[r2SCAN] In2 Se6 Ti3 (space group P-1, No. 2): volume of the unit cell = 267.5 Å³, number of atoms in the cell = 11